DFT results

Calculations on Na3O12S3V (P-1) with r2SCAN+U yield a mean Bader charge (Na) of 0.91 e, a mean Bader charge (V) of 2.07 e, a mean Bader charge (S) of 4.09 e and a mean Bader charge (O) of -1.42 e.
With DFT (r2SCAN), we obtain for the Sr-Au-In compound SrAuIn3 (I4mm) a mean Bader charge (Sr) of 1.43 e, a mean Bader charge (Au) of -1.23 e and a mean Bader charge (In) of -0.07 e.